Calculations on Ca3Ga2N4 [C2/m] with r²SCAN yield a conventional cell volume (18 atoms) of 259.6 Å³.
Calculations on Ge2Bi2Se5 [R3m] with LDA yield a conventional cell volume (hexagonal axes, Z = 3) of 672.6 Å³ and a volume per atom of 24.91 Å³.
With GGA-PBEsol, we obtain for MgZn3S2Se2 [Fmm2] a cell volume of 690.9 Å³ and a number of atoms in the cell of 32.
With r2SCAN+U, we obtain for tungsten dioxide (WO2) [P42/mnm] a unit cell volume (Z = 2) of 70.08 Å³ and a volume per atom of 11.68 Å³.